First-principles data

Q: What does r²SCAN+U+rVV10 shifted to the HSE06 gap give for V3SeCl7 (Cm)?
A: The theoretical optical absorption onset relative to E_g is 0.00 eV, the E_onset (direct absorption, α = 10/μm) is 2.52 eV, the linear absorption coefficient (direct transitions, 589 nm) is 0.00 per μm and the ideal solar cell efficiency for a 0.5 μm thick absorber with direct absorption only is 16.4 %.

Task: estimate the r²SCAN result for SrNbF6 (R-3m).
Answer: atomic volume 21.2 A^3/atom

Task: estimate the MACE-MPA-0 (machine-learned potential) result for NbNiSi (P-62m) (remark: without LO-TO splitting).
Answer: ω_max(Γ) 377 cm⁻¹

Task: estimate the r²SCAN+rVV10 result for the potassium arsenide (0001)/gallium phosphate (10-10) interface, fit 2.
Answer: shortest film–substrate distance 2.32 angstrom

Q: What does r²SCAN+rVV10 give for BaSrPdIn (R3m) (remark: elastically unstable)?
A: The stiffness matrix element C11 is 35.9 GPa, the stiffness matrix element C12 is 37.5 GPa, the stiffness matrix element C13 is 8.9 GPa, the stiffness matrix element C33 is 15.7 GPa, the stiffness matrix element C44 is 4.8 GPa and the stiffness matrix element C14 is 2.3 GPa.

Q: What does r²SCAN give for CaYZnAl (F-43m)?
A: The interband part of Im ε(ω) at a photon energy of 3 eV is 12 and the interband part of Im ε(ω) at a photon energy of 5 eV is 5.9.

Q: What does r²SCAN give for KPr(SeO4)2 (P21/c)?
A: The one-dimensional rms displacement of K atoms at 0 K is 0.063 angstrom, the one-dimensional rms displacement of Pr atoms at 0 K is 0.034 angstrom, the one-dimensional rms displacement of Se atoms at 0 K is 0.037 angstrom and the one-dimensional rms displacement of O atoms at 0 K is 0.065 angstrom.

Task: estimate the r²SCAN with HSE06 band edges result for interstitial H in K3NaTh2O6 (C2/c) (in the growth that favours it most).
Answer: formation energy (E_F = E_g/2) 0.91 eV